When the potassium sodium magnesium hydride K₂Na₂Mg₃H₁₀ (I4/mmm, #139) is calculated with r²SCAN, the unit cell volume is 435.5 Å³, the number of atoms in the cell is 34 and the volume per atom is 12.81 Å³.

We ran SevenNet-l3i5 (machine-learned potential) on Ba₂GdSbO₆ (Fm3̄m, #225) and found that its volume of the unit cell (40 atoms) is 631.1 Å³.

We ran r2SCAN+rVV10 on K3Ag2PdCl9 (P-3m1) and found that its unit cell volume (Z = 1) is 373.5 Å³.

When Pb3Si5C4 (P3m1) is calculated with PBEsol, the unit-cell volume is 203.6 Å³, the number of atoms in the cell is 12 and the volume per atom is 16.97 Å³.